Task: estimate the PBEsol+DMFT result for MgCoNi2C (space group P4/mmm, tetragonal).
Answer: Sommerfeld coefficient 11.285 mJ/(mol K²)

Q: What does r2SCAN meta-GGA give for Mg2ZrRh3 (space group P-3m1, trigonal)?
A: The convex hull distance ΔE_hull is 0.0 meV atom⁻¹, the cohesive energy (E_coh) is 5.00 eV per atom, the Fermi-level density of states is 0.25 per eV per atom, the γ_band is 3.60 mJ/(mol K²) and the density is 7.93 g/cm^3.